Simulation summary

CmPtAs [P-6m2] by r²SCAN => energy above hull 10 meV/atom, cohesive energy 5.38 eV/atom, states at Fermi level 0.26 per eV per atom, unenhanced Sommerfeld coefficient 0.73 ×10⁻⁴ k_B/K per atom, density 13.53 g/cm³, net moment 7.13 μB per formula unit
Sr2Ir2Ge2B [C2/m] by r²SCAN => energy above hull 0.0 meV/atom, cohesive energy 5.29 eV/atom, states at Fermi level 0.29 per eV per atom, unenhanced Sommerfeld coefficient 4.83 mJ/(mol K²), density 8.10 g/cm³, formation energy with spin-orbit coupling -0.738 eV/atom
ZrCrAl5 [P4/mmm] by r²SCAN => energy above hull 122 meV/atom, cohesive energy 4.15 eV/atom, states at Fermi level 0.36 per eV per atom, unenhanced Sommerfeld coefficient 5.95 mJ/(mol K²), density 3.84 g/cm³
Ir2Co [C2/m] by PBEsol+DMFT => electronic heat capacity coefficient γ 18.549 mJ/(mol K²)
KW2O2Br6 [Immm] by r2SCAN+U+rVV10 => energy above hull 16 meV/atom, states at Fermi level 0.15 per eV per atom, unenhanced Sommerfeld coefficient 3.8 mJ/(mol K²), density 5.50 g/cm³, states at Fermi level with spin-orbit coupling 0.16 per eV per atom
RhPdZnSn [F-43m] by r²SCAN => energy above hull 85 meV/atom, cohesive energy 4.03 eV/atom, states at Fermi level 0.51 per eV per atom, unenhanced Sommerfeld coefficient 4.80 mJ/(mol K²), density 10.58 g/cm³, formation energy with spin-orbit coupling -0.456 eV/atom
BaMnSi2S6 [C2/c] by r²SCAN => vibrational entropy (50 K) 32 J/(mol K), vibrational entropy (100 K) 94 J/(mol K), vibrational entropy (200 K) 204 J/(mol K), vibrational entropy (298 K) 286 J/(mol K), vibrational entropy (600 K) 447 J/(mol K), vibrational entropy (1000 K) 572 J/(mol K)
MgB2C2 [Cmce] by r²SCAN => isochoric heat capacity (50 K) 3.0 J/(mol K), isochoric heat capacity (100 K) 15.5 J/(mol K), isochoric heat capacity (200 K) 41.0 J/(mol K), isochoric heat capacity (298 K) 62.0 J/(mol K), isochoric heat capacity (600 K) 98.5 J/(mol K), isochoric heat capacity (1000 K) 113.5 J/(mol K)
TeSe2 [C2] by r2SCAN+rVV10 => vibrational entropy (50 K) 24.6 J/(mol K), vibrational entropy (100 K) 57.6 J/(mol K), vibrational entropy (200 K) 102.9 J/(mol K), vibrational entropy (298 K) 131.4 J/(mol K), vibrational entropy (600 K) 182.7 J/(mol K), vibrational entropy (1000 K) 220.8 J/(mol K)
Pt2AlSn4 [R-3m] by r²SCAN => energy above hull 87 meV/atom, cohesive energy 4.42 eV/atom, states at Fermi level 0.23 per eV per atom, unenhanced Sommerfeld coefficient 3.85 mJ/(mol K²), density 9.66 g/cm³, formation energy with spin-orbit coupling -0.404 eV/atom
B54N46 glass (ρ = 2.151 g/cm³) by r2SCAN+rVV10 (remark: a learned potential made the glass) => vibrational entropy at 300 K 0.894 k_B per atom, zero-point energy 143 meV/atom
Ca2LaAg2Ge2 [R-3m] by r²SCAN => energy above hull 105 meV/atom, cohesive energy 3.63 eV/atom, states at Fermi level 0.27 per eV per atom, unenhanced Sommerfeld coefficient 4.55 mJ/(mol K²), density 5.63 g/cm³
YInSi2O7 [C2] by r²SCAN => mean linear thermal expansion coefficient at 300 K 1.881 10⁻⁶/K, mean Grüneisen parameter at 300 K 0.373, heat capacity at constant pressure at 300 K 186.8 J/(mol K), entropy at 298.15 K 181.5 J/(mol K)
Y3Co2In3 [C2/m] by r²SCAN => energy above hull 92 meV/atom, cohesive energy 4.00 eV/atom, states at Fermi level 0.48 per eV per atom, unenhanced Sommerfeld coefficient 9.04 mJ/(mol K²), density 6.65 g/cm³
ThCr2Si2-type SrCo2Si2 by PBEsol+DMFT => electronic heat capacity coefficient γ 5.620 mJ/(mol K²)
Ru (ruthenium) by LDA => lowest optical phonon at the zone centre (negative if imaginary) 198.8 cm⁻¹, mean linear thermal expansion coefficient at 300 K 5.529 10⁻⁶/K, thermal expansion coefficient across the c axis at 300 K 4.989 10⁻⁶/K, thermal expansion coefficient along the c axis at 300 K 6.610 10⁻⁶/K, mean Grüneisen parameter at 300 K 2.072, heat capacity at constant pressure at 300 K 23.71 J/(mol K) [observed: linear thermal expansion coefficient 6.4 10⁻⁶/K (298 K), linear thermal expansion coefficient 6.7 10⁻⁶/K (hcp, in the basal plane, 300 K), linear thermal expansion coefficient 8.6 10⁻⁶/K (along c, 293 K), heat capacity 24.1 J/(mol K) (293 K)]
Nb2Cr3Fe [R-3m] by r²SCAN => energy above hull 133 meV/atom, cohesive energy 4.54 eV/atom, states at Fermi level 0.75 per eV per atom, unenhanced Sommerfeld coefficient 10.62 mJ/(mol K²), density 8.00 g/cm³
NiCu7 [Fm-3m] by r²SCAN => vibrational entropy (50 K) 15.2 J/(mol K), vibrational entropy (100 K) 69.6 J/(mol K), vibrational entropy (200 K) 172.8 J/(mol K), vibrational entropy (298 K) 244.8 J/(mol K), vibrational entropy (600 K) 379.2 J/(mol K), vibrational entropy (1000 K) 480.0 J/(mol K)
δ′-Ti2N [I41/amd] by r²SCAN => isochoric heat capacity (50 K) 5.4 J/(mol K), isochoric heat capacity (100 K) 21.3 J/(mol K), isochoric heat capacity (200 K) 44.7 J/(mol K), isochoric heat capacity (298 K) 57.0 J/(mol K), isochoric heat capacity (600 K) 69.3 J/(mol K), isochoric heat capacity (1000 K) 72.9 J/(mol K)
Co7Se8 [P3_121] by r²SCAN => energy above hull 74 meV/atom, cohesive energy 3.80 eV/atom, states at Fermi level 0.43 per eV per atom, unenhanced Sommerfeld coefficient 15.2 mJ/(mol K²), density 7.23 g/cm³
WFe2Ni9 [P4/mmm] by r²SCAN => energy above hull 43 meV/atom, cohesive energy 5.00 eV/atom, states at Fermi level 0.50 per eV per atom, unenhanced Sommerfeld coefficient 14.2 mJ/(mol K²), density 10.24 g/cm³, formation energy with spin-orbit coupling -0.065 eV/atom
Si47Te27Se26 glass by r2SCAN+rVV10 (remark: a learned potential made the glass) => vibrational entropy at 300 K 4.07 k_B per atom, zero-point energy 40.2 meV/atom
Rh7IrPt4 [P-3m1] by r²SCAN => energy above hull 21 meV/atom, cohesive energy 5.67 eV/atom, states at Fermi level 1.43 per eV per atom, unenhanced Sommerfeld coefficient 40.3 mJ/(mol K²), density 16.38 g/cm³, cohesive energy with spin-orbit coupling 5.33 eV/atom
CaFeRuSiP [Imm2] by PBEsol+DMFT => electronic heat capacity coefficient γ 11.855 mJ/(mol K²)